Calculated properties

r2SCAN gives ordered In₀.₅Al₀.₅N (Pmm2, No. 25) a lowest zone-centre optic mode frequency (negative when imaginary) of 81.87 1/cm, a mean linear thermal expansivity at 300 K of 3.026 ppm/°C, a Grüneisen γ(300 K) of 0.696, a heat capacity at constant pressure (300 K) of 34.84 J/(mol K) and an entropy (298.15 K) of 33.60 J/(mol K).

PET-OMAD-S (machine-learned potential) predicts that BiRhTi (F-43m, No. 216) has a lowest zone-centre optic mode frequency (negative when imaginary) of 183.9 1/cm, a mean linear thermal expansivity at 300 K of 9.285 ppm/°C, a Grüneisen γ(300 K) of 1.863, a heat capacity at constant pressure (300 K) of 71.82 J/(mol K) and an entropy (298.15 K) of 103.65 J/(mol K).

r2SCAN predicts that Ga₃Mg (Pm-3m, No. 221) has a lowest zone-centre optic mode frequency (negative when imaginary) of 96.48 1/cm, a mean linear thermal expansivity at 300 K of 27.22 ppm/°C, a Grüneisen γ(300 K) of 2.145, a heat capacity at constant pressure (300 K) of 102.28 J/(mol K) and an entropy (298.15 K) of 164.32 J/(mol K).

r2SCAN predicts that N₂OTi₂ (Cmc2₁, No. 36) has a lowest zone-centre optic mode frequency (negative when imaginary) of 113.6 1/cm, a mean linear thermal expansivity at 300 K of -2.968 ppm/°C, a Grüneisen γ(300 K) of -0.461, a heat capacity at constant pressure (300 K) of 87.75 J/(mol K) and an entropy (298.15 K) of 86.10 J/(mol K).

r2SCAN predicts that GeSi₅ (Cmc2₁, No. 36) has a lowest zone-centre optic mode frequency (negative when imaginary) of 55.28 1/cm, a mean linear thermal expansivity at 300 K of 2.453 ppm/°C, a Grüneisen γ(300 K) of 0.387, a heat capacity at constant pressure (300 K) of 122.70 J/(mol K) and an entropy (298.15 K) of 129.96 J/(mol K).

PBEsol gives AlC₄Hf₂Ti (Pmmm, No. 47) a lowest zone-centre optic mode frequency (negative when imaginary) of 127.9 1/cm, a mean linear thermal expansivity at 300 K of 7.570 ppm/°C, a Grüneisen γ(300 K) of 1.859, a heat capacity at constant pressure (300 K) of 154.16 J/(mol K) and an entropy (298.15 K) of 145.60 J/(mol K).

PBEsol predicts that AlMgSc₂ (Fm-3m, No. 225) has a lowest zone-centre optic mode frequency (negative when imaginary) of 212.3 1/cm, a mean linear thermal expansivity at 300 K of 12.55 ppm/°C, a Grüneisen γ(300 K) of 1.337, a heat capacity at constant pressure (300 K) of 94.76 J/(mol K) and an entropy (298.15 K) of 114.84 J/(mol K).

PET-OMAD-S (machine-learned potential) gives PbSi₇ (Cmm2, No. 35) a lowest zone-centre optic mode frequency (negative when imaginary) of 56.96 1/cm, a mean linear thermal expansivity at 300 K of 1.141 ppm/°C, a Grüneisen γ(300 K) of 0.158, a heat capacity at constant pressure (300 K) of 168.24 J/(mol K) and an entropy (298.15 K) of 208.32 J/(mol K).

PBEsol gives Au2As (Fm-3m) a lowest zone-centre optic mode frequency (negative when imaginary) of 77.92 1/cm, a mean linear thermal expansivity at 300 K of 15.94 ppm/°C, a Grüneisen γ(300 K) of 2.621, a heat capacity at constant pressure (300 K) of 77.01 J/(mol K) and an entropy (298.15 K) of 169.83 J/(mol K).

Experimentally, AsGaO4 (P3121) has a heat capacity of 118.26 J/(mol K) (298 K). PBEsol predicts that AsGaO₄ (Cmmm, No. 65) has a lowest zone-centre optic mode frequency (negative when imaginary) of 125.3 1/cm, a mean linear thermal expansivity at 300 K of 7.340 ppm/°C, a Grüneisen γ(300 K) of 1.365, a heat capacity at constant pressure (300 K) of 107.04 J/(mol K) and an entropy (298.15 K) of 93.18 J/(mol K).

PET-OMAD-S (machine-learned potential) predicts that MgN₂Sn (P3m1, No. 156) has a lowest zone-centre optic mode frequency (negative when imaginary) of 128.7 1/cm, a mean linear thermal expansivity at 300 K of 5.414 ppm/°C, a linear thermal expansivity normal to the c-axis at 300 K of 3.789 ppm/°C, an α_c at 300 K of 8.663 ppm/°C, a Grüneisen γ(300 K) of 0.886 and a heat capacity at constant pressure (300 K) of 74.92 J/(mol K).

PBEsol gives Al₂BiSb (I-42d, No. 122) a lowest zone-centre optic mode frequency (negative when imaginary) of 46.05 1/cm, a mean linear thermal expansivity at 300 K of 3.634 ppm/°C, a Grüneisen γ(300 K) of 0.422, a heat capacity at constant pressure (300 K) of 92.16 J/(mol K) and an entropy (298.15 K) of 145.56 J/(mol K).

In experiments on Pd (Fm-3m), the linear thermal expansion coefficient is 11.1 10⁻⁶/K (mean coefficient), the Grüneisen parameter is 2.3 (298 K) and the standard entropy is 37.6 J/(mol K) (298 K). In experiments on Pd (fcc, Fm-3m), the heat capacity is 26 J/(mol K) (298 K). LDA gives dhcp Pd a lowest zone-centre optic mode frequency (negative when imaginary) of 56.29 1/cm, a mean linear thermal expansivity at 300 K of 9.740 ppm/°C, a Grüneisen γ(300 K) of 2.260, a heat capacity at constant pressure (300 K) of 25.55 J/(mol K) and an entropy (298.15 K) of 35.80 J/(mol K).

r2SCAN gives ordered Mg₀.₅Cd₀.₅Se (I-42d, No. 122) a lowest zone-centre optic mode frequency (negative when imaginary) of 53.46 1/cm, a mean linear thermal expansivity at 300 K of 4.410 ppm/°C, a Grüneisen γ(300 K) of 0.473, a heat capacity at constant pressure (300 K) of 47.08 J/(mol K) and an entropy (298.15 K) of 75.30 J/(mol K).

PBEsol predicts that CuGa₃P₂Se₂ (P-4m2, No. 115) has a lowest zone-centre optic mode frequency (negative when imaginary) of 53.60 1/cm, a mean linear thermal expansivity at 300 K of 6.443 ppm/°C, a Grüneisen γ(300 K) of 0.825, a heat capacity at constant pressure (300 K) of 182.72 J/(mol K) and an entropy (298.15 K) of 249.28 J/(mol K).

PBEsol predicts that AgAl₃ (Pmmm, No. 47) has a lowest zone-centre optic mode frequency (negative when imaginary) of 94.81 1/cm, a mean linear thermal expansivity at 300 K of 20.06 ppm/°C, a heat capacity at constant pressure (300 K) of 97.80 J/(mol K) and an entropy (298.15 K) of 131.24 J/(mol K).